Calculated properties

Hg2AsP2Cl (C2/c) was studied in r2SCAN, where its volume equals 23.5 Å³/atom. Pd₂CaSr (#123) was studied in r2SCAN, where its resistivity times mean free path along worst axis equals 28.2 ×10⁻¹⁶ Ω m².